Q: What does r2SCAN meta-GGA give for the (11-22) surface of Sc2Ni3Si (space group P63/mmc) (no spin)?
A: The E_surf is 2.01 J/m2.

Q: What does r2SCAN+rVV10 give for a (1 1 0) slab of Nb-Mo compound NbMo5 (space group Cmmm)?
A: The E_surf is 3.52 J/m2.

Q: What does DFT (PBEsol) give for a (0 0 1) slab of Na5GaGe2 (sodium gallium germanide) (space group P21/m) (8.1 Å thick film)?
A: The E_surf is 0.30 J/m2.

Task: estimate the r2SCAN+rVV10 result for a (01-15) slab of TlSn4Se8 (thallium tin selenide) (space group R-3m).
Answer: E_surf 0.28 J/m2

Task: estimate the r2SCAN meta-GGA result for a (1 0 0) slab of Y3Ni2RhSb3 (yttrium nickel rhodium antimonide) (space group I-4m2) (spin-restricted).
Answer: E_surf 1.27 J/m2

Q: What does r2SCAN meta-GGA give for a (10-10) slab of Zr2PbC (zirconium lead carbide) (space group P63/mmc)?
A: The E_surf is 1.48 J/m2.

Task: estimate the r2SCAN+rVV10 result for a (3 1 1) slab of divanadium pentoxide (V2O5) (space group C2/m) (top layer half a layer of O, then V, half a layer of O and O).
Answer: E_surf 0.52 J/m2

Task: estimate the DFT (PBEsol) result for the (010) surface of KNb2O4 (space group Pmmn).
Answer: E_surf 0.47 J/m2

Task: estimate the HSE06 hybrid DFT result for the (101) surface of HfTi2Si2 (space group P4/mbm) (9.0 Å film) (remark: doubtful: it includes the strain energy of another functional's geometry).
Answer: E_surf 2.51 J/m2

Task: estimate the r2SCAN meta-GGA result for a (1 0 0) slab of Sc-Co compound ScCo2 (space group Fd-3m) (top layer half a layer of Sc, then 2 Co).
Answer: E_surf 2.19 J/m2

Task: estimate the r2SCAN meta-GGA result for the N2TeTh2(0 0 1) surface (space group I4/mmm).
Answer: E_surf 0.71 J/m2

Q: What does r2SCAN+rVV10 give for the (110) surface of Cu2ZnSiTe2S2 (space group C2)?
A: The E_surf is 0.46 J/m2.

Q: What does r2SCAN meta-GGA give for a (0 0 1) slab of Sc6Cu2O (scandium copper oxide) (space group P21/c)?
A: The E_surf is 1.61 J/m2.

Q: What does DFT (PBEsol) give for the (10-11) surface of Ti3Ir3Al2 (space group R3m)?
A: The E_surf is 2.25 J/m2.

Q: What does r2SCAN+rVV10 give for a (1 1 -2) slab of Li7BiS2 (lithium bismuth sulfide) (space group C2/m)?
A: The E_surf is 0.44 J/m2.

Task: estimate the r2SCAN+rVV10 result for the Ag2GeHgSTe3(0 0 1) surface (space group Cm) (remark: may be polar).
Answer: E_surf 0.66 J/m2

Q: What does r2SCAN+SOC give for a (11-20) slab of Nb-V-Sn compound Nb3V4Sn2 (space group P-3m1) (9.0 Å thick film) (remark: doubtful: it includes the strain energy of another functional's geometry)?
A: The E_surf is 2.02 J/m2.

Task: estimate the r2SCAN meta-GGA result for a (1 0 0) slab of Co3Al2Si (cobalt aluminum silicide) (space group P4/mmm) (top layer half a layer of Al2Si, then 3 Co).
Answer: E_surf 2.85 J/m2

Q: What does r2SCAN meta-GGA give for the (010) surface of Y2CrS4 (space group Pca21) (ending in S (out of YCrS3) over YCrS2 (out of YCrS3) and Y)?
A: The E_surf is 0.72 J/m2.

Q: What does r2SCAN meta-GGA give for a (1 1 1) slab of Ta4GaSi (tantalum gallium silicide) (space group P4/mcc)?
A: The E_surf is 2.71 J/m2.

Q: What does r2SCAN meta-GGA give for the (111) surface of Cs2AgScF6 (space group Fm-3m) (remark: may be polar)?
A: The E_surf is 0.65 J/m2.

Task: estimate the PBEsol+D3(BJ) result for the ordered HgS0.5Se0.5(1 1 0) surface (space group I-42d) (12.7 Å thick film) (remark: doubtful: it includes the strain energy of another functional's geometry).
Answer: E_surf 0.43 J/m2

Q: What does r2SCAN meta-GGA give for the cubic perovskite NbO3Sr(2 1 0) surface (space group Pm-3m)?
A: The E_surf is 1.41 J/m2.

Task: estimate the r2SCAN meta-GGA result for a (01-15) slab of Fe2Co4AlGe (iron cobalt aluminum germanide) (space group R-3m).
Answer: E_surf 2.50 J/m2

Q: What does r2SCAN meta-GGA give for the (0001) surface of Sn3W2O9 (space group P63/m)?
A: The E_surf is 0.15 J/m2.

Task: estimate the r2SCAN+rVV10 result for the perovskite GaO3Tb(1 0 0) surface.
Answer: E_surf 1.71 J/m2

Q: What does r2SCAN meta-GGA give for the (0001) surface of LaScCu2Si2 (space group P-3m1) (ending in half a plane of La over Si)?
A: The E_surf is 1.47 J/m2.

When SiC (phase not stated) is measured, the mean surface energy is 2.8 J/m² (ceramic).
Q: What does r2SCAN meta-GGA give for the 27R-carborundum(0001) surface (space group R3m) (remark: may be polar)?
A: The E_surf is 4.29 J/m2.

Q: What does r2SCAN meta-GGA give for the ordered AlSb0.5P0.5(1 1 2) surface (space group I-42d)?
A: The E_surf is 0.95 J/m2.

Task: estimate the r2SCAN+rVV10 result for the GeInP(1 3 2) surface (space group Pmn21).
Answer: E_surf 0.96 J/m2

Q: What does r2SCAN meta-GGA give for the C11b Ni2Ta(1 1 0) surface (top layer Ni2Ta, then Ni2Ta)?
A: The E_surf is 2.32 J/m2.

Q: What does r2SCAN meta-GGA give for a (1 1 1) slab of Fe-In compound FeIn (space group P4/mmm)?
A: The E_surf is 0.84 J/m2.